{"formula": "orthorhombic SrMgSi", "sg": "Pnma, #62", "xc": "N12", "cell volume (12 atoms) [Å³]": 281.4}
{"formula": "orthorhombic LiCuCO₃", "sg": "Ibca, #73", "xc": "HSE06", "unit cell volume [Å³]": 531.8, "number of atoms in the cell": 48}
{"formula": "monoclinic Hf₄NbS₁₀", "sg": "C2/m, #12", "xc": "r2SCAN+D3(BJ)", "conventional cell volume [Å³]": 650.1, "number of formula units Z": 2}
{"formula": "ZnSiN2", "sg": "P-6m2", "xc": "r2SCAN+D3(BJ)", "conventional cell volume [Å³]": 45.43, "number of atoms in the cell": 4}
{"formula": "orthorhombic ordered MoAs₀.₅P₀.₅", "sg": "Imm2, #44", "xc": "PBEsol", "volume of the conventional unit cell [Å³]": 120.1, "number of atoms in the cell": 8}
{"formula": "tetragonal RhPtAg₂Zn₄", "sg": "P4/mmm, #123", "xc": "r2SCAN+rVV10", "unit-cell volume [Å³]": 115.5, "number of formula units Z": 1}
{"formula": "Sc3CuSi2", "sg": "Pnma", "xc": "r2SCAN", "volume of the conventional unit cell [Å³]": 441.4, "number of formula units Z": 4}
{"formula": "orthorhombic K₃Sr₃Zn", "sg": "Imm2, #44", "xc": "r2SCAN", "cell volume V (14 atoms) [Å³]": 802.1}
{"formula": "orthorhombic KAsS₃", "sg": "Immm, #71", "xc": "PET-MAD-S 1.6 (machine-learned potential)", "unit cell volume [Å³]": 554.8, "number of formula units Z": 4}
{"formula": "Egyptian blue (CaCuSi₄O₁₀)", "xc": "r2SCAN+U", "unit cell volume [Å³]": 809.6, "number of atoms in the cell": 64, "volume per atom [Å³]": 12.65}
{"formula": "rhombohedral YAl(BO₃)₂", "sg": "R-3, #148", "xc": "HSE06", "unit cell volume (hexagonal axes, Z = 3) [Å³]": 291.6, "volume per atom [Å³]": 9.720}
{"formula": "tetragonal Ca₂Rh", "sg": "I4/mmm, #139", "xc": "r2SCAN", "volume of the conventional unit cell (6 atoms) [Å³]": 161.8, "volume per atom [Å³]": 26.96}
{"formula": "tetragonal beryllium hydride", "sg": "P4₂/mnm, #136", "xc": "r2SCAN", "unit-cell volume [Å³]": 33.96, "number of atoms in the cell": 6, "volume per atom [Å³]": 5.660}
{"formula": "cubic CaYZn₂", "sg": "Fm-3m, #225", "xc": "r2SCAN+SOC", "cell volume V [Å³]": 369.9, "number of formula units Z": 4}
{"formula": "hexagonal Sc₃Si₅", "sg": "P-62m, #189", "xc": "r2SCAN+rVV10", "cell volume V (Z = 1) [Å³]": 132.7}
{"formula": "rhombohedral CaNiCuAl", "sg": "R3m, #160", "xc": "r2SCAN", "cell volume V (hexagonal axes, 12 atoms) [Å³]": 223.3}
{"formula": "TiSiGe", "sg": "P2/c", "xc": "r2SCAN", "unit cell volume (Z = 4) [Å³]": 178.8}
{"formula": "rhombohedral Al₂B", "sg": "R-3m, #166", "xc": "r2SCAN", "unit-cell volume (hexagonal axes, Z = 6) [Å³]": 226.0, "volume per atom [Å³]": 12.56}
{"formula": "Hf2SnGeO8", "sg": "Cmmm", "xc": "PET-MAD-S 1.6 (machine-learned potential)", "unit cell volume [Å³]": 278.3, "number of formula units Z": 2}
{"formula": "In2TeSe", "sg": "Cm", "xc": "MACE-MPA-0+D3(BJ) (machine-learned potential)", "remark": "doubtful: it relaxed to a cell whose proportions differ from the given one's by over 8%", "unit-cell volume [Å³]": 234.6, "number of atoms in the cell": 8}
{"formula": "orthorhombic NbTaV", "sg": "Imma, #74", "xc": "r2SCAN", "unit cell volume (Z = 4) [Å³]": 203.4}
{"formula": "cubic Nb₄C₃N", "sg": "Pm-3m, #221", "xc": "PBEsol", "unit cell volume [Å³]": 87.00, "number of atoms in the cell": 8}
{"formula": "trigonal FeRhAsBi", "sg": "P3m1, #156", "xc": "PBE", "remark": "not the ground state", "unit cell volume (Z = 1) [Å³]": 73.78}
{"formula": "orthorhombic Ta₃Cu₂", "sg": "Fmmm, #69", "xc": "PET-MAD-S 1.6 (machine-learned potential)", "unit cell volume [Å³]": 310.8, "number of formula units Z": 4, "volume per atom [Å³]": 15.54}
{"formula": "monoclinic cobalt tantalate", "sg": "C2/c, #15", "xc": "r2SCAN+U", "cell volume V (Z = 4) [Å³]": 425.5}
{"formula": "CdHg3O4", "sg": "Pm-3m", "xc": "LDA", "unit cell volume (8 atoms) [Å³]": 107.1}
{"formula": "tetragonal Li₂BaSiSe₄", "sg": "I-42m, #121", "xc": "r2SCAN", "cell volume (Z = 2) [Å³]": 403.4}
{"formula": "Ge4SnS3Te2", "sg": "I4mm", "xc": "LDA", "cell volume V [Å³]": 455.3, "number of formula units Z": 2}
{"formula": "monoclinic In₇AlAs₈", "sg": "C2, #5", "xc": "r2SCAN+rVV10", "unit cell volume [Å³]": 874.9, "number of formula units Z": 2}
{"formula": "tetragonal HfNb₂Mn₃", "sg": "P4/mmm, #123", "xc": "PBEsol", "cell volume V (6 atoms) [Å³]": 85.64}
{"formula": "MoSi2-type OsAl₂", "xc": "r2SCANh", "unit cell volume (Z = 2) [Å³]": 82.26}
{"formula": "BaWSiN4", "sg": "I-4", "xc": "PBE", "cell volume V [Å³]": 253.0, "number of atoms in the cell": 14}